Computed values

Compound & Symmetry & Case & Theory & Result \\
\hline
half-Heusler TiIrAs & - & - & r2SCAN meta-GGA & phonon free energy at 50 K 37 meV atom⁻¹; phonon free energy at 100 K 34 meV atom⁻¹; phonon free energy at 200 K 19 meV atom⁻¹; phonon free energy at 298 K -7 meV atom⁻¹; phonon free energy at 600 K -127 meV atom⁻¹; phonon free energy at 1000 K -346 meV atom⁻¹ \\
AgCNH2S2 & I-42d & electrons & r2SCAN + SOC & (S²σ/τ)_max at room temperature 6.8 ×10¹⁰ W/(m K² s); (S²σ/τ)_max at T = 600 K 16 ×10¹⁰ W/(m K² s); (S²σ/τ)_max at T = 900 K 21 ×10¹⁰ W/(m K² s) \\
Sc$_4$InSnN$_2$ & P$\bar{6}$m2, no. 187 & - & r2SCAN meta-GGA & Re(ε) at 633 nm -2.5; imaginary permittivity ε″ at 633 nm 13 \\
Ca$_7$Ag$_{24}$ZnF$_{48}$ & Cmm2, no. 35 & - & HSE06 hybrid DFT & calculated bandgap energy 1.35 eV \\
Ba$_3$Rh$_2$IrO$_9$ & R$\bar{3}$m, no. 166 & - & r2SCAN meta-GGA & net spin moment 0.07 Bohr magnetons per atom \\
NiCu$_2$Au & P4/mmm, no. 123 & - & r2SCAN meta-GGA & average interband ε₂ between 800 and 2500 nm 40 \\
TmOI(001)/ScAlN$_2$(010) [wurtzite (10-10)] & - & - & r2SCAN+rVV10 & separation work 0.40 J/m²; minimum atom–atom distance between film and substrate 3.14 Å; interfacial dipole energy -0.42 eV \\
Eu2Co2O2SeS & P3m1 & - & r2SCAN meta-GGA & 5d orbital population per Eu atom (occupied states) 1.2; occupied Eu 5d band center relative to the Fermi level -4.37 eV; 4f orbital population per Eu atom (occupied states) 6.7; occupied Eu 4f band center relative to the Fermi level -0.37 eV; 3d orbital population per Co atom (occupied states) 7.5; occupied Co 3d band center relative to the Fermi level -2.92 eV \\
Sc$_2$(CN$_2$)$_3$ & R$\bar{3}$c, no. 167 & - & r2SCAN meta-GGA & electronic dielectric constant 4.32; lowest Γ-point optical vibrational wavenumber 76 1/cm; highest zone-centre vibrational frequency including the LO shift 2275 1/cm \\
TiP4O12 & C2/c & - & r2SCAN meta-GGA & effective mass of electrons 16.00 m₀ \\
La7Bi & Fm-3m & - & r2SCAN meta-GGA & incompressibility 32 GPa \\
tetragonal BaTiO$_3$ & - & (110) facet, terminated by half a layer of O over BaTiO, from the bulk band edges & r2SCAN meta-GGA & surface IP 6.02 eV \\